## Sc2Cu3Au in P4mm, tetragonal
r²SCAN results
hull distance: 30 meV atom⁻¹
cohesive energy of the solid: 4.27 eV per atom
total density of states (TDOS) at EF: 0.34 per eV per atom
γ_bare: 4.80 mJ/(mol K²)
density: 8.38 g/cc
heat of formation with spin-orbit effects included: -0.418 eV per atom

## Co2Cu4Al in Cm, monoclinic
PBEsol+DMFT results
Sommerfeld coefficient γ: 36.974 mJ/(mol K²)

## Ca6Pt2N in P2_1/c, monoclinic
r²SCAN results
hull distance: 23 meV atom⁻¹
cohesive energy of the solid: 4.00 eV per atom
total density of states (TDOS) at EF: 0.45 per eV per atom
γ_bare: 9.54 mJ/(mol K²)
density: 4.63 g/cc
heat of formation with spin-orbit effects included: -0.796 eV per atom

## AuNiIn in F-43m, cubic
PBEsol+DMFT results
Sommerfeld coefficient γ: 8.529 mJ/(mol K²)